Within r2SCAN, the manganese iridium boride Mn2Ir3B2 (Cmmm) is found to have a volume of the unit cell (Z = 2) of 168.7 Å³.
HoOH (F-43m) was studied in r2SCAN, where its unit cell volume (12 atoms) equals 145.1 Å³ and its volume per atom equals 12.09 Å³.
Sc2MnCuC (P4/mmm) was studied in r2SCAN (remark: not the ground state; doubtful), where its unit-cell volume equals 78.56 Å³ and its number of formula units Z equals 1.
intermetallic La3NiGa (Pmc21) was studied in r2SCAN, where its volume of the conventional unit cell (Z = 2) equals 271.2 Å³.
the copper antimonide Cu3Sb (R-3m) was studied in r2SCAN, where its cell volume (hexagonal axes, 12 atoms) equals 173.2 Å³ and its volume per atom equals 14.43 Å³.
Within r2SCAN, Mn4BiAs2 (R-3m) is found to have a conventional cell volume (hexagonal axes, 21 atoms) of 420.4 Å³ and a volume per atom of 20.02 Å³.
Within r2SCAN+rVV10, Tl3Ba2PaS6 (C2/m) is found to have a unit cell volume (24 atoms) of 720.0 Å³.
SiGe2N4 (Imma) was studied in PBEsol, where its unit cell volume (28 atoms) equals 264.5 Å³ and its volume per atom equals 9.448 Å³.
CaFe2Al3 (P4/mmm) was studied in HISS, where its cell volume equals 101.1 Å³, its number of atoms in the cell equals 6 and its volume per atom equals 16.84 Å³.
intermetallic Co5Ni (P-62m) was studied in PET-OMat-S (machine-learned potential), where its unit cell volume equals 64.67 Å³ and its number of formula units Z equals 1.
the magnesium copper tin telluride MgCu2SnTe4 (I-4) was studied in r2SCAN, where its conventional cell volume (Z = 2) equals 479.2 Å³ and its volume per atom equals 29.95 Å³.
intermetallic Pd4Ag3 (I4/mmm) was studied in PET-OMat-S (machine-learned potential), where its unit-cell volume equals 227.8 Å³ and its number of formula units Z equals 2.